Computed values

[PBEsol+DMFT] Sr3ZrTiRuO9 (Amm2, orthorhombic): γ = 67.76 mJ/(mol K²)
[PBEsol+DMFT] titanium aluminum carbide (Ti6Al2C), thin film exposing the (111) face, thickness ≈ 14 Å, indices referred to the ordered cell, In substituted for the outermost Al: γ = 36.207 mJ/(mol K²)
[PBEsol+DMFT] zirconium nickel arsenide (ZrNi5As) (P4/mmm, tetragonal), lattice fixed to that of ZrPd5As: γ = 17.010 mJ/(mol K²)
[PBEsol+DMFT] Ni-Al compound NiAl5 (P-3m1, trigonal): γ = 6.348 mJ/(mol K²)
[PBEsol+DMFT] 3R-niobium(IV) selenide (NbSe2) (R3m, rhombohedral): γ = 7.938 mJ/(mol K²); vs experimental value: NbSe2 (P63/mmc): Sommerfeld coefficient 20.49 mJ/(mol K²)
[PBEsol+DMFT] praseodymium titanium germanide (PrTiGe) (P4/nmm, tetragonal): γ = 12.618 mJ/(mol K²)
[PBEsol+DMFT] Lu-Ti-Al compound LuTiAl6 (P4/mmm, tetragonal): γ = 6.344 mJ/(mol K²)
[PBEsol+DMFT] V-Au compound VAu (P4/nmm, tetragonal), lattice fixed to that of TiAu: γ = 20.76 mJ/(mol K²)